tetragonal Hf3Ag2 (I4/mmm) by DFT-r2SCAN → volume of the unit cell 199.1 Å³, number of formula units Z 2
tetragonal AlSc3Ru2 (P4/mmm) by WC → unit-cell volume (Z = 1) 102.4 Å³